Simulation summary

crystal, functional, remark, result
"melt-quenched amorphous In2O3–ZnO–SnO2 (60 mol% In2O3, 30.4 mol% ZnO, 9.6 mol% SnO2)", r2SCAN+rVV10, a learned potential made the glass; this method failed its lab check; its conductivities tend to be low, thermal conductivity at 600 K from Allen-Feldman theory 0.896 W/(m K)
amorphous Zn60Ga15Sn14In11 oxide, r2SCAN+rVV10, a learned potential made the glass; this method failed its lab check; its conductivities tend to be low, thermal conductivity at 100 K from Allen-Feldman theory 0.471 W/(m K); thermal conductivity at 150 K from Allen-Feldman theory 0.615 W/(m K); thermal conductivity at 200 K from Allen-Feldman theory 0.711 W/(m K); thermal conductivity at 250 K from Allen-Feldman theory 0.777 W/(m K); thermal conductivity at 400 K from Allen-Feldman theory 0.875 W/(m K); thermal conductivity at 500 K from Allen-Feldman theory 0.904 W/(m K)
melt-quenched amorphous (HfO2)0.782(Al2O3)0.117(TiO2)0.101, r2SCAN+rVV10, a learned potential made the glass; this method failed its lab check; its conductivities tend to be low, thermal conductivity at 100 K from Allen-Feldman theory 0.373 W/(m K); thermal conductivity at 150 K from Allen-Feldman theory 0.531 W/(m K); thermal conductivity at 200 K from Allen-Feldman theory 0.658 W/(m K); thermal conductivity at 250 K from Allen-Feldman theory 0.753 W/(m K); thermal conductivity at 400 K from Allen-Feldman theory 0.912 W/(m K); thermal conductivity at 500 K from Allen-Feldman theory 0.963 W/(m K)
amorphous Si25Se60Te15, r2SCAN+rVV10, a learned potential made the glass; this method failed its lab check; its conductivities tend to be low, thermal conductivity at 600 K from Allen-Feldman theory 0.140 W/(m K)
melt-quenched amorphous (HfO2)0.844(Nb2O5)0.098(La2O3)0.058, r2SCAN+rVV10, a learned potential made the glass; this method failed its lab check; its conductivities tend to be low, thermal conductivity at 600 K from Allen-Feldman theory 0.947 W/(m K)
melt-quenched amorphous H50B20N18C12 (2.376 g/cm3), r2SCAN+rVV10, a learned potential made the glass; the glass is under strong stress; this method failed its lab check; its conductivities tend to be low, thermal conductivity at 600 K from Allen-Feldman theory 2.19 W/(m K)
"melt-quenched amorphous ZnO–In2O3–Ga2O3 (63 mol% ZnO, 24 mol% In2O3, 13 mol% Ga2O3)", r2SCAN+rVV10, a learned potential made the glass; this method failed its lab check; its conductivities tend to be low, thermal conductivity at 600 K from Allen-Feldman theory 0.859 W/(m K)
melt-quenched amorphous (ZnO)0.449(SnO2)0.289(GeO2)0.193(Al2O3)0.07, r2SCAN+rVV10, a learned potential made the glass; this method failed its lab check; its conductivities tend to be low, thermal conductivity at 100 K from Allen-Feldman theory 0.433 W/(m K); thermal conductivity at 150 K from Allen-Feldman theory 0.573 W/(m K); thermal conductivity at 200 K from Allen-Feldman theory 0.668 W/(m K); thermal conductivity at 250 K from Allen-Feldman theory 0.734 W/(m K); thermal conductivity at 400 K from Allen-Feldman theory 0.839 W/(m K); thermal conductivity at 500 K from Allen-Feldman theory 0.871 W/(m K)
melt-quenched amorphous Si58H42 (1.839 g/cm3), r2SCAN+rVV10, a learned potential made the glass; this method failed its lab check; its conductivities tend to be low, thermal conductivity at 100 K from Allen-Feldman theory 0.289 W/(m K); thermal conductivity at 150 K from Allen-Feldman theory 0.364 W/(m K); thermal conductivity at 200 K from Allen-Feldman theory 0.412 W/(m K); thermal conductivity at 250 K from Allen-Feldman theory 0.444 W/(m K); thermal conductivity at 400 K from Allen-Feldman theory 0.492 W/(m K); thermal conductivity at 500 K from Allen-Feldman theory 0.506 W/(m K)
amorphous Si oxynitride with 29% N, r2SCAN+rVV10, a learned potential made the glass; the cells have voids; this method failed its lab check; its conductivities tend to be low, thermal conductivity at 600 K from Allen-Feldman theory 1.19 W/(m K)
melt-quenched amorphous Ge5As11Se84 (at.%), r2SCAN+rVV10, a learned potential made the glass; this method failed its lab check; its conductivities tend to be low, thermal conductivity at 100 K from Allen-Feldman theory 0.127 W/(m K); thermal conductivity at 150 K from Allen-Feldman theory 0.133 W/(m K); thermal conductivity at 200 K from Allen-Feldman theory 0.136 W/(m K); thermal conductivity at 250 K from Allen-Feldman theory 0.137 W/(m K); thermal conductivity at 400 K from Allen-Feldman theory 0.138 W/(m K); thermal conductivity at 500 K from Allen-Feldman theory 0.139 W/(m K)
amorphous Si87P13 oxide, r2SCAN+rVV10, a learned potential made the glass; the cells have voids; this method failed its lab check; its conductivities tend to be low, thermal conductivity at 100 K from Allen-Feldman theory 0.426 W/(m K); thermal conductivity at 150 K from Allen-Feldman theory 0.592 W/(m K); thermal conductivity at 200 K from Allen-Feldman theory 0.708 W/(m K); thermal conductivity at 250 K from Allen-Feldman theory 0.794 W/(m K); thermal conductivity at 400 K from Allen-Feldman theory 0.948 W/(m K); thermal conductivity at 500 K from Allen-Feldman theory 1.00 W/(m K)